Calculated properties

BaPbCrNbO6 (F-43m, no. 216)
functional: PBE0
remark: another spin order may be lower
magnetic moment per formula unit: 3.0 μB

Cs2HgCd2Te3S (C2, no. 5)
functional: DFT (r2SCAN)
magnetic moment per formula unit: 0.00 μB

NaCaLuF6 (P3, no. 143)
functional: DFT (r2SCAN)
magnetic moment per formula unit: 0.00 μB

HfOs2 Laves phase
functional: DFT (r2SCAN)
magnetic moment per formula unit: 0.00 μB

FeCuSbAsS6 (R3)
functional: DFT-PBEsol
magnetic moment per formula unit: 0.45 μB

C14H14CuN4O8 (P-1, no. 2)
functional: r²SCAN+rVV10
magnetic moment per formula unit: 1.00 μB

Zn10PbSn (I4_1/amd, no. 141)
functional: DFT (r2SCAN)
magnetic moment per formula unit: 0.00 μB

KNO2 (P21/c)
functional: DFT (r2SCAN)
magnetic moment per formula unit: 0.00 μB

Cu3Zn2O5 (R-3m, no. 166)
functional: DFT (LDA)
magnetic moment per formula unit: 0.00 μB

BaPb2F6 (P-6)
functional: HSEsol
magnetic moment per formula unit: 0.00 μB

NbWO4 (P2/c, no. 13)
functional: r²SCAN+U
magnetic moment per formula unit: 0.00 μB

PtSnSi (R-3m, no. 166)
functional: r²SCAN+rVV10
magnetic moment per formula unit: 0.00 μB